crystal  space group  method  entropy of lattice vibrations at 50 K [J/(mol K)]  entropy of lattice vibrations at 100 K [J/(mol K)]  entropy of lattice vibrations at 200 K [J/(mol K)]  entropy of lattice vibrations at 298 K [J/(mol K)]  entropy of lattice vibrations at 600 K [J/(mol K)]  entropy of lattice vibrations at 1000 K [J/(mol K)]
Y₃ScO₆  Cmc2₁  DFT-r2SCAN  9  43  124  196  350  472